Simulation summary

| crystal | space group | theory | result |
|---|---|---|---|
| TaVGe | I4/mmm | SevenNet-l3i5 (machine-learned potential) | cell volume V 184.1 Å³; number of formula units Z 4 |
| BiSb3S6 | R3m | PET-OMat-S+D3(BJ) (machine-learned potential) | unit-cell volume (hexagonal axes) 727.6 Å³; number of atoms in the cell 30 |
| NbRu3C | Pm-3m | r2SCAN | unit-cell volume (5 atoms) 65.45 Å³; volume per atom 13.09 Å³ |
| Ba2N | R-3m | PBEsol | unit-cell volume (hexagonal axes, 9 atoms) 289.8 Å³; volume per atom 32.21 Å³ |
| BaBi(SeO3)2Cl | Cmc21 | r2SCAN | unit-cell volume 737.9 Å³; number of atoms in the cell 44 |
| MgNi3CoO6 | C2 | r2SCAN+U | cell volume (Z = 2) 212.1 Å³; volume per atom 9.640 Å³ |
| Lu4Zr2O7N2 | C2/m | HSE06 | unit cell volume 381.0 Å³; number of formula units Z 2 |
| ScAu3 | P63/mmc | PBE | cell volume V (8 atoms) 147.5 Å³ |